Calculated properties

Fm-3m Ag(111) on I41/amd YPO4(110) was studied in r²SCAN+rVV10, where its minimum distance across the interface d_min equals 2.41 angstrom and its interface dipole (ID) equals 0.14 eV.